Calculations on a (11-21)-oriented surface of hexagonal Fe₂Si (P-62m) (terminated by 2 Si over 2 Fe) with DFT (r2SCAN) yield a work function φ of 4.75 eV.
With evGW0@r2SCAN, we obtain for trigonal BeZn₅Se₂Te₄ (P3m1) a theoretical lowest direct band-gap energy E_dir of 2.129 eV.
Calculations on trigonal Pb₃FeNb₂O₉ (P-3m1) with AM05 (remark: doubtful: it includes the strain energy of another functional's geometry) yield a formation enthalpy of -1.89 eV/atom.
Calculations on orthorhombic W₂NiRh (Pmm2) with DFT (r2SCAN) yield a lightness in the CIE L*a*b* color space of 79, an a* value of 1, a CIELAB b* (+ yellow, − blue) of 1 and a chroma (C*_ab) of 1.
Calculations on Sc6Ru5Si (Cmmm) with DFT (r2SCAN) yield a Sc 3d contribution to N(E_F) in states per eV per Sc atom of 0.36, a Ru 4d contribution to N(E_F) in states per eV per Ru atom of 0.35 and a Si 3p contribution to N(E_F) in states per eV per Si atom of 0.27.
With DFT (r2SCAN), we obtain for dilute carbon replacing silicon (CSi) in tetragonal Mo₅Si₃ (I4/mcm) (remark: with a chemical potential of -0.75 eV for the replaced atom) a dissolution energy from the elemental solute of 2.33 eV.
With r2SCAN+rVV10, we obtain for triclinic C₁₇H₂₀N₂O (P1) a formation enthalpy of -0.12 eV/atom.
With AMSET without the carriers' screening of phonons (r2SCAN's bands fitted to HSE06's, with spin-orbit coupling), we obtain for monoclinic Ag₂Ga₂Se₃S (C2) a fraction of hole scattering due to polar phonons in the pure crystal at 600 K of 92 %, an AMSET peak σS² along the most favorable axis divided by σS² along the least favorable axis at equal p-type doping and 600 K of 1.4, a p-type PF_max (AMSET, best axis, 600 K) of 8.2 μW/(cm K²), an AMSET electrical conductivity at 600 K for a hole concentration of 10¹⁹ cm⁻³ of 15 S/cm and a μ_p from AMSET at 600 K and 10¹⁹ holes/cm³ of 9 cm2/V·s.
With r2SCAN+rVV10, we obtain for TaSe3 (P21/m) (at 600 K) a v_median of heat carriers along the axis of largest κ of 1.9 km/s and a median lifetime of heat-carrying phonons along the direction of highest thermal conductivity of 9.8 ps.
Calculations on cubic SrBaZrVO₆ (F-43m) with DFT (r2SCAN) yield an atomic volume of 13.1 Å3/atom.
With r2SCAN+U, we obtain for monoclinic ZnNiP₄O₁₂ (C2/c) a single-crystal elastic constant C44 of 60.6 GPa, a single-crystal elastic constant C55 of 42.3 GPa, a single-crystal elastic constant C66 of 47.2 GPa, a single-crystal elastic constant C15 of 0.6 GPa, a single-crystal elastic constant C25 of -2.1 GPa and a single-crystal elastic constant C35 of 1.5 GPa.
With hybrid DFT (HSE06), we obtain for CuInGaO4 (R3m) a theoretical energy band gap of 1.08 eV.
With DFT (r2SCAN), we obtain for tetragonal Sr₂Zn₄GaAl₃ (P-4m2) an intraband plasma frequency of 5.83 eV, a v_F,rms of 8.60 ×10⁵ m/s, a ρ_0 × λ of 12.9 ×10⁻¹⁶ Ω m², a minimum unscreened plasma frequency of 5.44 eV, a largest principal plasma frequency of 6.02 eV and a ρ_0λ along the best axis of 11.9 ×10⁻¹⁶ Ω m².
With Boltzmann equation in r2SCAN+rVV10, we obtain for orthorhombic Cd₄SeS₃ (Pmn2₁) a relative coherence contribution to the lattice thermal conductivity at 300 K (BTE, r2SCAN) of 2.54 %, a ratio of maximum to minimum directional lattice thermal conductivity at 300 K from the Boltzmann transport equation with the r2SCAN functional of 1.06, a smallest eigenvalue of the κ_L tensor at 300 K (r2SCAN-BTE) of 5.62 W/m-K, an average phonon linewidth-to-frequency ratio at 300 K from the Boltzmann transport equation with r2SCAN of 1.60 % and an average lattice thermal conductivity at 300 K (r2SCAN+rVV10) of 5.8 W/m-K.
With DFT (r2SCAN), we obtain for tetragonal Zr₂RuPtBi₂ (I-42d) (temp. 300 K) a κ_L of 8.3 W/m-K, a κ_L (isotopically pure) of 8.4 W/m-K, a lattice thermal conductivity at a grain size of 100 nm of 4.4 W/m-K, a lattice component of thermal diffusivity of 4.7 mm²/s, a C_V of 1.77 MJ/(m³ K) and a specific-heat-weighted anharmonic phonon linewidth in percent of frequency of 0.54.
With r2SCAN+U+rVV10, we obtain for rhombohedral Fe₃(OH)₉·H₂O (R3) a bulk modulus K of 62 GPa.
With r2SCAN+rVV10, we obtain for monoclinic Ca₆Au₂NS (P2₁/c) a principal EFG component V_zz at the N site of -0.42 ×10²¹ V/m², an EFG asymmetry parameter η at the N site of 0.84, an unsigned quadrupole coupling constant (QCC) of N of 0.206 MHz, a max. NQR freq. (N) of 0.197 MHz, a principal EFG component V_zz at the S site of -0.46 ×10²¹ V/m² and an EFG asymmetry parameter η at the S site of 0.71.
Calculations on tetragonal MgCo₂Ge (P4/mmm) with DFT-PBEsol yield a bulk modulus K of 162 GPa.
With r2SCAN with HSE06 band edges, we obtain for Ba vacancy in Ba2ZnF6 (I4/mmm) (in the growth that favours it most) (remark: further charges may be stable) a defect formation energy at the valence band maximum (q = -1) of 3.33 eV and a defect formation energy at the valence band maximum (q = -2) of 5.25 eV.
With HISS, we obtain for UPt2In (I4/mmm) a density of states within about 0.4 eV of the Fermi energy of 0.448 states/eV per atom and a largest atomic spin magnetic moment of 1.926 Bohr magnetons.
With hybrid DFT (HSE06), we obtain for NaMgSnCl6 (P-31c) a theoretical energy band gap of 0.83 eV.
Calculations on Cs4Sb2O5 (Cm) with r2SCAN+rVV10 yield a m*_DOS (electrons) of 2.0 m₀, an effective density of states for electrons at T = 300 K of 7e+19 cm^-3, an energy offset of the second conduction band from the first of 0.12 eV, a hole effective mass m_p* of 3.1 m₀, a DOS effective mass m*_DOS (holes) of 3.0 m₀ and a hole effective density of states (Nv) at 300 K of 1.3e+20 cm^-3.
Calculations on tetragonal YSc₃Cu₄ (P4/mmm) with DFT (r2SCAN) yield a density of states within about 0.2 eV of the Fermi energy of 0.612 states/eV per atom.
With r2SCAN+rVV10 with HSE06 band edges, we obtain for Sb(0001) in contact with LaOBr(001) (matlockite type) a φ_Bn of 1.76 eV.